Calculated properties

| compound | space group | functional | result |
|---|---|---|---|
| MgSi2 | P-3m1 | PBE | volume of the conventional unit cell (Z = 1) 58.27 Å³ |
| B20 MnSi | - | MACE-MPA-0 (machine-learned potential) | volume of the unit cell (Z = 4) 94.12 Å³ |
| HgGeTe | Pnma | r2SCAN+rVV10 | volume of the unit cell (Z = 4) 362.0 Å³; volume per atom 30.17 Å³ |
| orthorhombic Cs4Cu2PBi | Amm2 | PBEsol | cell volume V 571.0 Å³; number of formula units Z 2 |
| trigonal Nb2HfBaO8 | P-3m1 | optPBE-vdW | unit-cell volume 220.3 Å³; number of atoms in the cell 12; volume per atom 18.36 Å³ |
| orthorhombic Pu2NiTlS4 | Cmcm | r2SCAN | cell volume (32 atoms) 754.2 Å³; volume per atom 23.57 Å³ |
| rhombohedral SnAl2SrO6 | R32 | rigid-ion Morse (force field) | conventional cell volume (hexagonal axes, Z = 3) 315.4 Å³; volume per atom 10.51 Å³ |
| orthorhombic MnBi2Cs2S5 | Pnma | r2SCAN+rVV10 | unit cell volume 1193 Å³; number of formula units Z 4; volume per atom 29.82 Å³ |